DFT results

| crystal | symmetry | theory | result |
|---|---|---|---|
| magnesium zirconium nitride (MgZr₄N₅) | I4/m | r²SCAN | relative spread of the superconducting gap over the Fermi surface (r2SCAN, with any SOC correction) 83 %; clean-limit London penetration depth (r2SCAN, with any spin-orbit correction) 41 nm; intrinsic coherence length ξ0 (r²SCAN, SOC-corrected where applicable) 338 nm; electron–phonon coupling constant times mean square phonon energy (r2SCAN, including any spin–orbit correction) 892 meV²; Allen-Dynes logarithmic average frequency ωln (r2SCAN, any SOC correction included) 33.9 meV; thermodynamic critical field μ₀H_c(T = 0 K) 18 mT |
| Nb₄SiC₃ MAX phase | - | r²SCAN | relative spread of the superconducting gap over the Fermi surface (r2SCAN, with any SOC correction) 22 %; clean-limit London penetration depth (r2SCAN, with any spin-orbit correction) 63 nm; intrinsic coherence length ξ0 (r²SCAN, SOC-corrected where applicable) 31 nm; electron–phonon coupling constant times mean square phonon energy (r2SCAN, including any spin–orbit correction) 1106 meV²; logarithmic average phonon frequency ω_log 24.9 meV |